r2SCAN+rVV10 run on InGaP₂ (100) [zincblende (110)] with a CuInSe₂ (110) overlayer (remark: not checked against measurements) finished: valence offset (film less substrate) = 0.43 eV, conduction offset (film less substrate) = -0.94 eV
r2SCAN+rVV10 with HSE06 band edges run on CuInTe₂ (110) with a PbSe (110) overlayer finished: valence offset (film less substrate) = -0.145 eV, conduction offset (film less substrate) = -0.665 eV